Calculated properties

| formula | symmetry | method | unit cell volume (hexagonal axes, 30 atoms) [Å³] |
|---|---|---|---|
| rhombohedral SrLa$_{2}$TiO$_{6}$ | R$\bar{3}$ | SevenNet-l3i5 (machine-learned potential) | 452.9 |